Computed values

CdNaF4 [P21/c] / r2SCAN shifted to the HSE06 gap / theoretical absorption threshold measured from the band-gap energy 0.05 eV / direct absorption edge (α = 10 μm⁻¹) 1.54 eV / ideal solar cell efficiency for a 0.5 μm thick absorber with direct absorption only 30.3 %
BiSr4O7 [P21] / r2SCAN shifted to the HSE06 gap / theoretical absorption threshold measured from the band-gap energy 0.08 eV / direct absorption edge (α = 10 μm⁻¹) 2.79 eV / α_direct at λ = 589 nm 0.00 per μm / ideal solar cell efficiency for a 0.5 μm thick absorber with direct absorption only 12.8 %